We ran r²SCAN+rVV10 on rhombohedral Cs2Rb2BeAs2 (R-3m) and found that its EFG tensor eigenvalue V_zz for Cs is -0.89 ×10²¹ V/m², its Cs quadrupolar asymmetry parameter η_Q is 0.00, its unsigned quadrupole coupling constant (QCC) of Cs is 0.074 MHz, its highest Cs NQR frequency is 0.016 MHz, its EFG tensor eigenvalue V_zz for Rb is 5.72 ×10²¹ V/m² and its Rb quadrupolar asymmetry parameter η_Q is 0.00. We ran DFT (r2SCAN) on orthorhombic TiNiRhPd (Pmmm) and found that its EFG tensor eigenvalue V_zz for Ti is 0.78 ×10²¹ V/m², its Ti quadrupolar asymmetry parameter η_Q is 0.47, its unsigned quadrupole coupling constant (QCC) of Ti is 4.63 MHz, its highest Ti NQR frequency is 0.970 MHz, its EFG tensor eigenvalue V_zz for Ni is 1.59 ×10²¹ V/m² and its Ni quadrupolar asymmetry parameter η_Q is 0.07.